Computed values

According to PBEsol, Pt₃CaB (P4mm) (remark: without LO-TO splitting) has a top zone-centre optical mode of 618 cm-1.
At the LDA level, dhcp Pd (P63/mmc) (remark: without LO-TO splitting) shows a top zone-centre optical mode of 238 cm-1.
According to PBEsol, MgLaAg2Cu2 (P-3m1) (on the lattice of MgLaAg2Zn2) (remark: without LO-TO splitting) has a top zone-centre optical mode of 210 cm-1.
At the HSE06 level, GaNaAs (C2/m) (ε_biax = -1% in the (001) plane) (remark: without LO-TO splitting) shows a top zone-centre optical mode of 271 cm-1.
According to r2SCAN+rVV10, NdAl3Br12 (P3121) (remark: has imaginary modes; without LO-TO splitting) has a top zone-centre optical mode of 473 cm-1.
According to r²SCAN, 2H delafossite CuYO₂ ([112̄0]–[11̄00] shear strain: +2.4%) (remark: without LO-TO splitting) has a top zone-centre optical mode of 734 cm-1.
At the r²SCAN level, Ti₂Ba₅N₆ (P1̄) (remark: without LO-TO splitting) shows a top zone-centre optical mode of 779 cm-1.
At the r2SCAN+rVV10 level, HfAg₂BaS₄ (I222) (remark: without LO-TO splitting) shows a top zone-centre optical mode of 366 cm-1.